Q: What does r2SCAN give for MgTiIn2 (P4/mmm)?
A: The ω_max is 255 1/cm, the average phonon frequency ⟨ω⟩ is 155 1/cm, the θ_D (from mean phonon frequency) is 297 K, the largest gap in the vibrational density of states (VDOS) is 0 1/cm, the phonon zero-point energy E_ZP is 28.8 meV atom⁻¹ and the isochoric specific heat capacity (298 K) is 0.314 J/(g K).